formula & space group & system & theory & result \\
\hline
LiGeSe$_2$ & P$\bar{1}$ & S$_\text{Se}$, 2i site at (0.24, 0.02, 0.75), under the growth conditions most favorable for the defect & r2SCAN with HSE06 band edges & defect formation energy of the 0 charge state for E$_F$ at the valence band edge 0.12 eV \\
AgCd$_2$AlO$_4$ & I$\bar{4}$2m & Sr$_\text{Ag}$, host decomposition products as atomic reservoirs & r2SCAN with HSE06 band edges & defect formation energy of the +1 charge state for E$_F$ at the valence band edge -0.67 eV; defect formation energy of the 0 charge state for E$_F$ at the valence band edge 0.67 eV \\